Computed values

| Crystal | Symmetry | Method | Shear modulus [GPa] | Elastic modulus [GPa] |
|---|---|---|---|---|
| GaCuLi2F6 | Pnnm, #58 | r2SCAN+D4 | 30 | 78 |